Simulation summary

Al4As3P in P-43m by DFT (PBEsol) => calculated Vickers hardness (empirical relation) 6.179 GPa, vL (polycrystal) 6.203 km s⁻¹, transverse wave speed cT in a polycrystalline solid 3.475 km s⁻¹, Debye temperature ΘD from the average sound velocity 409.2 K